First-principles data

According to GGA-PBEsol, orthorhombic LuSi (Cmcm, no. 63) has a unit-cell volume of 154.9 Å³ and a number of atoms in the cell of 8. At the r2SCAN+rVV10 level, rhombohedral SrAl₂As₂ (R3̄m, no. 166) shows a unit-cell volume (hexagonal axes, Z = 3) of 368.4 Å³. At the r²SCAN level, Na3AlF6 (P21/c) shows a unit-cell volume of 230.6 Å³ and a number of atoms in the cell of 20. At the vdW-DF-cx level, tetragonal MgZr₂Au₃ (P4/mmm, no. 123) shows a unit-cell volume of 110.7 Å³, a number of formula units Z of 1 and a volume per atom of 18.45 Å³.